First-principles data

Crystal & Space group & System & Functional & Remark & Result \\
\hline
Pt$_{3}$TeS$_{2}$Se$_{3}$ & Cm, no. 8 & -1% axial strain in the [010] direction & r2SCAN+D3(BJ) & - & lattice constant a 12.43 Å; lattice constant b 3.683 Å; lattice constant c 8.391 Å; density 8.862 g/cm³; mean distance to the nearest neighbour 2.470 Å; shortest distance from S to its first shell of neighbours 2.389 Å \\
La2SbO2 & I4/mmm & - & DFT-r2SCAN & - & states at the Fermi level 0.17 per eV per atom \\
BaAg$_{4}$Sn & F$\bar{4}$3m, no. 216 & - & DFT-r2SCAN & - & plasmonic quality −ε1/ε2 at 633 nm 0.39; sunlight absorbed by an opaque piece 35 %; daylight through a 10 nm film 18 %; mean interband ε2 from 800 to 2500 nm 44 \\
SrTcO$_{4}$I & C2/m, no. 12 & - & r2SCAN+rVV10 & - & quadrupole coupling size (Tc) 4.13 MHz; highest NQR line (Tc) 0.655 MHz; field gradient Vzz (I) 5.32 ×10²¹ V/m²; field gradient's asymmetry (I) 0.81; quadrupole coupling size (I) 88.4 MHz; highest NQR line (I) 24.1 MHz \\
Mg$_{2}$HgZn$_{2}$Se$_{5}$ & I$\bar{4}$m2, no. 119 & - & r2SCAN+rVV10 & - & electron effective mass 0.16 electron masses \\
MgZn$_{3}$Se$_{2}$Te$_{2}$ & P3m1, no. 156 & biaxially strained by -2.4% in the (0001) plane & SevenNet-0 (machine-learned potential) & - & lowest optical phonon at the zone centre (negative if imaginary) 19.42 cm⁻¹ \\
LiTlZnSe$_{2}$ & C2/m, no. 12 & - & DFT-r2SCAN & - & electron mass (along b) 0.28 m_e; electron mass (at 3° from the normal to the bc plane) 0.30 m_e; electron mass (at 3° from c) 0.49 m_e \\
BaSrSi & F$\bar{4}$3m, no. 216 & - & DFT-HSE06 & - & calculated least direct gap 0.58 eV; calculated band gap with spin-orbit coupling 0.54 eV \\
ZrTi2Ni9 & R-3m & (0001) surface & the study of adsorption in HSE06+D4 (starting from r2SCAN's structures) & - & adsorption energy of O by HSE06+D4 -1.12 eV; adsorption energy of N by HSE06+D4 -0.43 eV; adsorption energy of N less that of O by HSE06+D4 0.70 eV \\
Nd$_{2}$ZrSe$_{5}$ & Pnma, no. 62 & - & DFT-r2SCAN & - & mean Bader charge (Nd) 1.88 e; mean Bader charge (Zr) 2.04 e; mean Bader charge (Se) -1.16 e \\
K$_{2}$MgS$_{2}$ & Ibam, no. 72 & - & r2SCAN+rVV10 & - & field gradient Vzz (K) -1.75 ×10²¹ V/m²; field gradient's asymmetry (K) 0.32; quadrupole coupling size (K) 2.55 MHz; highest NQR line (K) 1.29 MHz; field gradient Vzz (Mg) -0.70 ×10²¹ V/m²; field gradient's asymmetry (Mg) 0.49 \\
CuBSe$_{2}$ (101) [I$\bar{4}$2d] covered by BaSiN$_{2}$ (010) [Cmce] & - & - & r2SCAN+rVV10 with HSE06 band edges & - & valence offset (film less substrate) 0.91 eV; conduction offset (film less substrate) 2.71 eV \\
CdScPS & R3m & - & DFT-PBEsol & - & elastic Debye temperature 206.7 K \\
MgGaScSe2Te2 & C2 & - & DFT-r2SCAN & - & formation energy -1.03 eV per atom \\
Ti$_{3}$Ni$_{2}$Ir$_{2}$ & C2/m, no. 12 & - & DFT-r2SCAN & - & field gradient Vzz (Ni) -1.44 ×10²¹ V/m²; field gradient's asymmetry (Ni) 0.36; quadrupole coupling size (Ni) 5.65 MHz; highest NQR line (Ni) 2.89 MHz \\
TiSn$_{7}$O$_{16}$ & Immm, no. 71 & Sn vacancy (VSn), Wyckoff 4i, at 0 0 0.25 in direct coordinates & r2SCAN with HSE06 band edges & - & transition level above valence band (-3/-4) 2.07 eV; transition level below conduction band (-3/-4) 1.32 eV \\
BaMgSe$_{2}$ & Cm, no. 8 & - & DFT-PBEsol & - & volume 26.7 Å³ per atom \\
KAgCl$_{2}$ & Cmcm, no. 63 & - & r2SCAN+rVV10 & - & hole mass (along c) 0.70 m_e; hole mass (along b) 2.1 m_e; hole mass (along a) 6.3 m_e \\
CuAlTeS & Cc, no. 9 & H interstitial ($\mathrm{H_{i}}$), defect formation energy minimized over growth conditions & r2SCAN with HSE06 band edges & - & formation energy with Fermi level in mid gap 1.55 eV \\
TiVPd & P4/nmm, no. 129 & - & DFT-r2SCAN & - & reflectance (450 nm) 53 %; reflectance (550 nm) 56 %; reflectance (633 nm) 57 %; reflectance (650 nm) 57 % \\
GeSb$_{2}$Te$_{4}$ & R3m, no. 160 & - & r2SCAN+rVV10 & - & volume 31.5 Å³ per atom \\
Ba$_{2}$AgAu$_{4}$Ga$_{3}$ & P$\bar{4}$m2, no. 115 & - & DFT-r2SCAN & - & reflectance (450 nm) 62 %; reflectance (550 nm) 65 %; reflectance (633 nm) 63 %; reflectance (650 nm) 63 % \\
In$_{2}$TeS & - & Se on the S site (SeS) in a sheet, 1-in-9 replacement & DFT (LDA) & doubtful & electron affinity 4.93 eV \\
cubic In$_{2}$O$_{3}$ & - & C on the O site adjacent to the H interstitial ($\mathrm{C_{O}}$–$\mathrm{H_{i}}$) & DFT-HSE06 & the host may rearrange around C_O–H_i(+5); C_O–H_i(+5) may not be converged; the host may rearrange around C_O(+4) & binding energy (positive if they attract) (C_O(+4) + H_i(+1) → C_O–H_i(+5)) -1.10 eV \\